* BaIrPtO6 (P312), neutral Pt_i, simulation box of 27 atoms: LAK cell spin magnetic moment 5 Bohr magnetons, highest spin magnetic moment among all atomic sites 0.934 Bohr magnetons